Computed values

We ran DFT (r2SCAN) on ScMg2Rh3 (space group P-3m1, trigonal) and found that its unit cell volume is 91.68 Å³ and its number of atoms in the cell is 6.

We ran r2SCAN+rVV10 on Y3In3HfTe8 (space group R-3m, rhombohedral) and found that its unit cell volume (hexagonal axes, Z = 3) is 1532 Å³ and its volume per atom is 34.05 Å³.

We ran hybrid DFT (HSE06) on TaZrCN (space group Pmm2) and found that its unit cell volume is 91.43 Å³ and its number of atoms in the cell is 8.

We ran rSCAN on Hf3Sc3CoSb2 (space group P-62m, hexagonal) and found that its unit cell volume (Z = 1) is 190.6 Å³.